Q: What does GFN1-xTB (tight binding) give for InAl3PAs3 (P3m1)?
A: The cell volume V is 181.0 Å³ and the number of atoms in the cell is 8.

Q: What does SevenNet-l3i5 (machine-learned potential) give for Nb1 Si4 Ti1 (F222)?
A: The cell volume V (Z = 4) is 347.9 Å³.

Task: estimate the r2SCAN+rVV10 result for Mn1 O7 S1 V1 (P21).
Answer: cell volume V 273.6 Å³ and number of atoms in the cell 20

Task: estimate the MACE-MPA-0 (machine-learned potential) result for Cu2 V1 (P6/mmm).
Answer: cell volume V (3 atoms) 37.15 Å³

Task: estimate the revTPSS result for TiRhP (P-62m).
Answer: cell volume V (9 atoms) 121.9 Å³ and volume per atom 13.54 Å³

Task: estimate the optB86b-vdW result for F6 Hg3 Ir1 (P-31m).
Answer: cell volume V 162.9 Å³ and number of atoms in the cell 10

Task: estimate the r2SCAN0 result for BaMgF4 (Cmc21).
Answer: cell volume V (Z = 4) 343.0 Å³

Q: What does PBE+D3(BJ) give for Cd1 Cu1 O3 Sn1 (P4mm)?
A: The cell volume V is 164.2 Å³ and the number of formula units Z is 2.